Computed values

At the DFT-r2SCAN level, Mg3MoO6 (R-3) shows a unit cell volume (hexagonal axes, 60 atoms) of 649.2 Å³.

At the DFT-HSE06 level, ZrHfNbN3 (P3m1) shows a unit cell volume of 67.82 Å³, a number of atoms in the cell of 6 and a volume per atom of 11.30 Å³.

According to DFT-PBEsol, BaSrNF (R3m) has a unit cell volume (hexagonal axes, Z = 3) of 242.1 Å³.

At the BLYP level, LiGeNO (Pmmn) shows a unit cell volume of 77.46 Å³ and a number of formula units Z of 2.

At the PET-OMat-S+D3(BJ) (machine-learned potential) level, TiO2 (P42/nmc) shows a unit cell volume (6 atoms) of 59.13 Å³.

According to r²SCAN+D3(BJ)-ATM, TiGePTe2 (R3m) has a unit cell volume (hexagonal axes, 15 atoms) of 354.7 Å³ and a volume per atom of 23.65 Å³.

According to GFN1-xTB (tight binding), C3Si7 (Imm2) (remark: doubtful: it relaxed to a cell whose proportions differ from the given one's by over 8%) has a unit cell volume (Z = 2) of 299.5 Å³ and a volume per atom of 14.97 Å³.

At the PET-OMat-S (machine-learned potential) level, dilithium peroxide (LiO) (P42/mnm) shows a unit cell volume (8 atoms) of 79.43 Å³.

At the optPBE-vdW level, Ti2V2CN3 (Cmmm) shows a unit cell volume (Z = 2) of 149.8 Å³.

At the r²SCANh level, CaLa11In8Ga12O48 (F222) shows a unit cell volume of 4310 Å³, a number of formula units Z of 4 and a volume per atom of 13.47 Å³.

According to MACE-MPA-0 (machine-learned potential), Sc4Ni3Sn (C2/m) has a unit cell volume (16 atoms) of 281.2 Å³ and a volume per atom of 17.57 Å³.

According to DFT-r2SCAN, Ca2RuIrGe2 (Ibam) has a unit cell volume (24 atoms) of 490.1 Å³ and a volume per atom of 20.42 Å³.

According to DFT-PBE, α′-CoFe has a unit cell volume of 22.96 Å³, a number of formula units Z of 1 and a volume per atom of 11.48 Å³.

According to r²SCAN0, iron(II) pyroborate (Fe2B2O5) (P-1) has a unit cell volume (Z = 2) of 178.9 Å³ and a volume per atom of 9.940 Å³.

At the DFT-r2SCAN level, MgAl2Se4 (I-4) shows a unit cell volume (14 atoms) of 357.0 Å³.

At the DFT-PBE level, VMo2N3 (P63/mmc) shows a unit cell volume of 116.2 Å³ and a number of formula units Z of 2.

According to rev-vdW-DF2, LiMoOCl2F3 (P-1) has a unit cell volume of 282.9 Å³ and a number of formula units Z of 2.

At the DFT-r2SCAN level, CrTa17N9 (P1) shows a unit cell volume (Z = 1) of 355.1 Å³.

At the r²SCAN+SOC level, Ta2Zn2C (R-3m) shows a unit cell volume (hexagonal axes, Z = 3) of 218.0 Å³ and a volume per atom of 14.53 Å³.

According to DFT-PBEsol, Ti4Ru (I4/m) has a unit cell volume (Z = 2) of 155.3 Å³ and a volume per atom of 15.53 Å³.

According to DFT-r2SCAN, Al12W5O33 (R-3) has a unit cell volume (hexagonal axes) of 2763 Å³ and a number of atoms in the cell of 300.

According to DFT (LDA), Ti3CN2 (I4/mmm) has a unit cell volume (12 atoms) of 111.3 Å³.

At the r²SCAN+rVV10 level, Hg2ZnTeSe2 (I-4m2) shows a unit cell volume (12 atoms) of 340.7 Å³.

According to AM05, GaAlAs2 (P-4m2) has a unit cell volume of 185.3 Å³ and a number of formula units Z of 2.